DFT results

At the r2SCAN+D3(BJ) level, α-tetrathiafulvalene (C₆H₄S₄) (space group P2₁/c) (ε_biax = +0.5% in the (001) plane) shows a hole mass (harmonic mean over directions) of 2.117 m_e.
According to r2SCAN+rVV10 with HSE06 band edges, MgCdSe2 (space group P3m1) has a p type limit above valence band of -0.06 eV and a n type limit below conduction band of -0.46 eV.